First-principles data

We ran r²SCAN+rVV10 shifted to the HSE06 gap on triclinic C$_8$H$_8$NO$_9$Pr (space group P$\bar{1}$) (remark: 4f levels left out) and found that its optical absorption edge at 1 μm⁻¹ (direct transitions only) is 3.74 eV, its computed absorption edge offset above E$_g$ is 0.10 eV, its optical absorption edge at 10 μm⁻¹ (direct transitions only) is 3.82 eV, its linear absorption coefficient (direct transitions, 589 nm) is 0.00 per μm and its limiting efficiency of a 0.5-micrometre-thick solar cell based on the direct absorption spectrum is 0.4 %.